Simulation summary

perovskite YScO₃(100) on a cubic BP(110) substrate was studied in r2SCAN+rVV10 with HSE06 band edges, where its Ev(YScO₃) - Ev(BP) equals -3.12 eV and its Ec(YScO₃) - Ec(BP) equals 1.24 eV.

yttrium iron rhodium germanide (YFeRhGe₂) (I4̄m2, no. 119) was studied in r2SCAN, where its yttrium 4d density of states at the Fermi energy per eV per yttrium atom equals 0.29, its iron 3d density of states at the Fermi energy per eV per iron atom equals 0.69, its rhodium 4d density of states at the Fermi energy per eV per rhodium atom equals 0.42, its germanium 4s density of states at the Fermi energy per eV per germanium atom equals 0.016 and its germanium 4p density of states at the Fermi energy per eV per germanium atom equals 0.13.

Within a dielectric-dependent hybrid+SOC, a KTaO₃/NaNbO₃ heterostructure, coherently strained to (001)-oriented NaNbO₃ is found to have an Ev(KTaO₃) - Ev(NaNbO₃) of -0.057 eV, a theoretical Eg(KTaO₃) of 3.868 eV and a theoretical Eg(NaNbO₃) of 3.531 eV.

Within LDA, C4H2N4S4 (C2/c) is found to have a directional harmonic mean hole mass ⟨1/mh*⟩⁻¹ of 3.013 mₑ.

Within HSE06+SOC, hole transport in TaSbO₅ (C2/c, no. 15) is found to have a thermopower at 600 K for a doping level of 1e+18 cm⁻³ of 683 μV K⁻¹, a thermopower at 600 K for a doping level of 1e+19 cm⁻³ of 485 μV K⁻¹, a thermopower at 600 K for a doping level of 1e+20 cm⁻³ of 292 μV K⁻¹ and a thermopower at 600 K for a doping level of 1e+21 cm⁻³ of 132 μV K⁻¹.

BaCu₂Ge₃O₉·H₂O (Cmcm, no. 63) was studied in r2SCAN, where its stiffness matrix element C44 equals 51.7 GPa, its stiffness matrix element C55 equals 35.9 GPa and its stiffness matrix element C66 equals 46.3 GPa.

Within r2SCAN, Sr2MgPd3Ge4 (P-4m2) is found to have a compression modulus of 82 GPa.

MgHg2CdTe4 (I-42m) (temperature: 300) was studied in Boltzmann equation in the hybrid HSE06, where its average lattice thermal conductivity at 300 K from the Boltzmann transport equation (HSE06) equals 1.26 W/(m K), its LTC in the most thermally resistive direction at 300 K from the phonon Boltzmann equation at the HSE06 level equals 1.05 W/(m K), its HSE06 Boltzmann-transport lattice thermal conductivity anisotropy (highest/lowest direction) at 300 K equals 1.30, its mean relative phonon linewidth at 300 K (BTE, HSE06) equals 3.80 % and its ratio of coherences' conductivity κC to total lattice thermal conductivity at 300 K (Boltzmann equation, HSE06) equals 6.00 %.

Within HISS, Sn₄PbSiN₂ (P2/m, no. 10) is found to have a DOS within ~0.2 eV of EF of 0.337 states/eV per atom.

PdP₄F₁₂ (I4̄3m, no. 217) was studied in r2SCAN+rVV10, where its convex hull distance ΔE_hull equals 13 meV per atom, its E_coh per atom equals 4.18 eV per atom and its density ρ equals 2.91 g/cc.

thorium cobalt germanide (ThCo₂Ge₂) (I4/mmm, no. 139) was studied in r2SCAN, where its compression modulus equals 143 GPa.

titanium copper silicide (Ti₄CuSi₄) (C2/m, no. 12) was studied in r2SCAN, where its ⟨V_Bader⟩(Ti) equals 10.7 Å3, its ⟨V_Bader⟩(Cu) equals 14.1 Å3 and its ⟨V_Bader⟩(Si) equals 18.3 Å3.

silver gold bromide (Ag₄AuBr₅) (R3m, no. 160) was studied in r2SCAN+rVV10, where its convex hull distance ΔE_hull equals 136 meV per atom, its E_coh per atom equals 2.63 eV per atom, its density ρ equals 5.90 g/cc and its spin-orbit-corrected formation energy per atom equals -0.229 eV per atom.

Within r2SCAN, Ca₂Nb₂O₇ (calcium pyroniobate) (P1̄, no. 2) is found to have a u_rms(O) along a at 298 K of 0.105 Å, an rms displacement of O along the b axis at 298 K of 0.104 Å and a u_rms of O along c at 298 K of 0.113 Å.

Within r2SCAN, NaSi₂As₃ (Cc, no. 9) is found to have a theoretical band gap Eg of 0.78 eV.

Within r2SCAN+rVV10, Tl5Sr3Br12 (P-62m) is found to have a V/N of 34.2 Å³ per atom.

Within r2SCAN+U+rVV10, YMnInBr6 (P-31c) is found to have a maximum sphere-projected spin moment of 4.56 μB.

barium palladium indium antimonide (BaPd₂InSb) (P4/nmm, no. 129) was studied in r2SCAN, where its reflectance at 450 nm equals 34 %, its reflectance at 550 nm equals 50 %, its reflectance at 633 nm equals 63 % and its reflectance at 650 nm equals 64 %.

Within r2SCAN, BaCu₆Te₆Se (P2, no. 3) is found to have a ratio of bulk modulus to shear modulus of 2.23, a speed of sound (longitudinal) of 3.56 km/s, a transverse acoustic velocity of 1.89 km/s, an average sound velocity of 2.11 km/s, a θ_Debye of 217 K and a glass limit of κ_lat of 0.49 W/(m K).

α-titanium silicon carbide was studied in r2SCAN, where its maximum zone-center phonon frequency without the nonanalytic correction equals 683 1/cm. Experimentally, it has a highest zone-centre phonon of 678 cm⁻¹ (highest Raman-active mode, A1g, Raman spectroscopy).

barium palladium silicide (BaPdSi) (P2₁3, no. 198) was studied in r2SCAN, where its DOS within ~0.4 eV of EF equals 0.312 states/eV per atom.

Within r2SCAN, gadolinium lutetium oxide (Gd₅Lu₃O₁₂) (I2₁2₁2₁, no. 24) (at 300 K) is found to have a phononic part of the thermal conductivity of 10 W/(m K), an isotope-pure lattice thermal conductivity (LTC) of 10 W/(m K), a lattice thermal conductivity at a grain size of 100 nm of 4.9 W/(m K), a thermal diffusivity due to phonons of 4.5 mm²/s, an isochoric heat capacity Cv of 2.27 MJ/(m³ K) and a mode-heat-capacity-weighted average anharmonic linewidth as a percentage of frequency of 1.5.

Within r2SCAN, Rb2Al(IO3)6 (R-3) is found to have a ⟨V_Bader⟩(Rb) of 24.6 Å3, a ⟨V_Bader⟩(Al) of 3.2 Å3, a ⟨V_Bader⟩(I) of 16.0 Å3 and a ⟨V_Bader⟩(O) of 15.2 Å3.

Within r2SCAN+U+rVV10 shifted to the HSE06 gap, rubidium sodium cobalt bromide (RbNaCoBr₄) (P2₁/m, no. 11) is found to have a direct absorption onset at α = 1 μm⁻¹ of 4.32 eV, a theoretical E_onset − Eg of 0.08 eV, a direct absorption onset at α = 10 μm⁻¹ of 4.54 eV, a direct optical absorption coefficient α at λ = 589 nm of 0.00 per μm and an ideal solar cell efficiency for a 0.5 μm thick absorber with direct absorption only of 0.0 %.

α-Ta(110) deposited on hexagonal Dy(0001), lattice match 2 was studied in r2SCAN+rVV10, where its interfacial work of separation equals 3.29 J/m², its smallest cross-interface atomic separation equals 2.89 Å and its work function difference (Ta minus Dy) equals 1.64 eV.

Within HSE06, Na migration by the interstitial mechanism in GaN (P63mc) (wurtzite, charge +1) is found to have a migration barrier Em in the [0 0 1] direction of 2.50 eV.

Ti10Si3As3 (P-62m) was studied in r2SCAN, where its real relative permittivity (n² − k²) at 633 nm equals 1.5 and its dielectric loss factor ε″ at 633 nm wavelength equals 18.

Within r2SCAN, LaGeTaO₆ (P312, no. 149) is found to have a net spin moment of 0.00 μB per atom.

Within r2SCAN+rVV10, cubic Ir(111) deposited on fcc Rh(111) is found to have an interfacial work of separation of 5.68 J/m², a smallest cross-interface atomic separation of 2.68 Å and a work function difference (Ir minus Rh) of 0.407 eV.

Within r2SCAN+SOC, CB electrons in rubidium beryllium fluoride (RbBe₂F₅) (C2, no. 5) is found to have a (PF/τ)_max (300 K) of 3.2 ×10¹⁰ W/(m K² s), a (PF/τ)_max (600 K) of 9.0 ×10¹⁰ W/(m K² s) and a (PF/τ)_max (900 K) of 16 ×10¹⁰ W/(m K² s).

Within r2SCAN, Ni2Ru2Ir5 (P-1) is found to have a reflectance at 450 nm of 74 %, a reflectance at 550 nm of 75 %, a reflectance at 633 nm of 78 % and a reflectance at 650 nm of 78 %.

V₁₂GaSn₃ intermetallic (Pmmm, no. 47) was studied in r2SCAN, where its electronic density of states at the Fermi level N(EF) equals 0.65 per eV per atom.